{"compound": "silver bismuth bromide AgBiBr4", "space_group": "#13", "method": "r2SCAN+rVV10", "cell volume [Å³]": 371.5, "number of formula units Z": 2, "volume per atom [Å³]": 30.96}
{"compound": "Ba2SrIn3Sn3H3", "space_group": "R3", "method": "PBEsol", "cell volume (hexagonal axes, 36 atoms) [Å³]": 897.1, "volume per atom [Å³]": 24.92}
{"compound": "potassium lanthanum titanium oxide KLaTi2O6", "space_group": "#123", "method": "BLYP", "cell volume (10 atoms) [Å³]": 126.3}
{"compound": "calcium silver titanium oxide CaAg2TiO4", "space_group": "#15", "method": "HSE06", "cell volume [Å³]": 450.9, "number of atoms in the cell": 32}